First-principles data

wolframite-type GaTaO4 (space group P2/c); r²SCAN; unit cell volume: 128.0 Å³; number of atoms in the cell: 12; volume per atom: 10.66 Å³
rhombohedral CuCrSe2 (space group R3m); HSE; conventional cell volume (hexagonal axes, Z = 3): 231.6 Å³
tetragonal K2AgPdCl6 (space group P4/mnc); HSEsol; conventional cell volume (Z = 2): 487.0 Å³
Sc2InGa2N5 (space group I4mm); PET-OMAD-S (machine-learned potential); unit cell volume: 216.8 Å³; number of formula units Z: 2
tetragonal Co4Ni5In (space group P4/mmm); HSE (remark: doubtful: the cell isn't fully relaxed); unit-cell volume: 125.6 Å³; number of atoms in the cell: 10
triclinic Ba4SnGeSeS7 (space group P1); MACE-MPA-0+D3(BJ) (machine-learned potential); cell volume (14 atoms): 400.2 Å³
monoclinic Ba6As2SeS (space group P21/c); r2SCAN+rVV10; cell volume: 778.0 Å³; number of atoms in the cell: 20
orthorhombic Hg3ZnS2Se2 (space group Cmm2); mBEEF; volume of the conventional unit cell: 419.0 Å³; number of atoms in the cell: 16
monoclinic K2InPuBr6 (space group P21/c); r2SCAN+rVV10; cell volume (20 atoms): 703.6 Å³
Ag3BeTe4 (space group I-42m); r²SCAN; unit cell volume: 457.4 Å³; number of formula units Z: 2
tetragonal Ta5V (space group P4/mmm); SOGGA; unit cell volume: 101.3 Å³; number of atoms in the cell: 6
tetragonal Ru3Ag (space group P4/mmm); GGA-PBEsol; cell volume V: 56.65 Å³; number of formula units Z: 1; volume per atom: 14.16 Å³
trigonal CsHgInF6 (space group P312); GGA-PBEsol; volume of the conventional unit cell: 191.0 Å³; number of atoms in the cell: 9
orthorhombic InSc2N3 (space group Cmcm); GGA-PBEsol; unit cell volume: 327.9 Å³; number of atoms in the cell: 24
orthorhombic InSb (space group Pmmn); GGA-PBE; cell volume (Z = 2): 115.7 Å³; volume per atom: 28.92 Å³
tetragonal CeSi2 (space group I41/amd); GGA-PBE; unit-cell volume: 238.2 Å³; number of formula units Z: 4